DFT results

compound & symmetry & case & method & remark & result \\
\hline
rhombohedral AlNdO3 & - & at 600 K & r²SCAN & - & wavenumber below which vibrational modes carry 50% of the heat current 209 cm-1; wavenumber below which vibrational modes carry 90% of the heat current 546 cm-1 \\
Ba3Si2As4 & C2/c & - & r2SCAN + SOC & The undoped crystal's own electrons and holes change the coefficient by 10 μV/K or more up to 10¹⁹ per cm³ at 900 K, and the second set's often at heavier doping and lower temperature too. Those values hang on the gap, and on giving electrons and holes the same relaxation time. r2SCAN usually makes a gap too narrow. HSE06 gives these bands a gap of 1.32 eV & intrinsic electron or hole concentration at 600 K 7.4e+15 cm⁻³; intrinsic electron or hole concentration at 900 K 4.1e+17 cm⁻³ \\
NiBiB3O7 & Aem2, #39 & - & r2SCAN+U & - & ΔHf -2.22 eV per atom \\
BaSF & C2/m & - & r²SCAN & - & pressure derivative of the highest mode frequency 5.5 cm-1/GPa; Gruneisen parameter of the highest phonon mode 0.52; γ_min for phonon modes with ω ≥ 50 cm-1 0.4; bulk modulus 47 GPa \\
RhOsHf2 & Fm-3m, #225 & - & r²SCAN & - & magnetic moment 0.00 μ_B/atom \\
WB2 & R-3m, #166 & - & r²SCAN & - & density of states within about 0.4 eV of the Fermi energy 0.157 states/eV per atom \\
Ag5Pd5Ba2 & Pmmm, #47 & - & r²SCAN & - & interband ε2 at 0.5 eV 9.0; interband ε2 at 0.75 eV 14; interband ε2 at 1 eV 14; interband ε2 at 1.25 eV 17; interband ε2 at 1.5 eV 22; interband ε2 at 2 eV 22 \\
PdCs2H4 & P4_2/mnm, #136 & - & r2SCAN+rVV10 & - & dE_g/dP 39.2 meV/GPa; calculated slope of Eg versus the natural logarithm of volume -0.54 eV; calculated hydrostatic deformation potential of the lowest direct gap (dE/d ln V) -0.54 eV; bulk modulus of elasticity 13.8 GPa \\
Mo2W4V & P-1, #2 & - & r²SCAN & - & bare Drude plasma energy 6.80 eV; minimum principal-axis bare plasma energy ħω_p,min 6.59 eV; lowest-energy plasmon 10.76 eV; −ε1/ε2 at 633 nm 0.03; opaque-surface solar absorptance α_sol 37 %; visible light transmittance of a 10 nm film 18 % \\
PtRu7 & Fmm2, #42 & +2% uniaxial strain along [010] & GGA-PBEsol & - & density of states within about 0.2 eV of the Fermi energy 0.890 states/eV per atom; total energy per atom referenced to zero strain 9.892 meV per atom; uniaxial stress σ (positive in tension) 11.46 GPa \\
HgPtCl6 & C2/m & +3% uniaxial strain along [001] & MACE-MPA-0+D3(BJ) (machine-learned potential) & - & total energy per atom referenced to zero strain 1.473 meV per atom; uniaxial stress σ (positive in tension) 0.613 GPa \\
VCoB & P-62m & - & r²SCAN & - & mean combined spin moment of each V atom and the polarization it induces 0.49 Bohr magnetons; mean combined spin moment of each Co atom and the polarization it induces 1.11 Bohr magnetons \\